Computed values

phonons at Γ and the response to a field (r2SCAN) gives SiSe (silicon monoselenide) [Cmc21, no. 36] (temperature: 600, bands: hse06, carriers: holes, doping: 19) a low-frequency dielectric constant used as input to AMSET of 10.1 and an effective polar optical phonon energy of 15 meV.
phonons at Γ and the response to a field (r2SCAN) predicts that the zinc gold indium telluride Zn2AuInTe4 [I-4, no. 82] has a low-frequency dielectric constant used as input to AMSET of 13.8 and an effective polar optical phonon energy of 18 meV.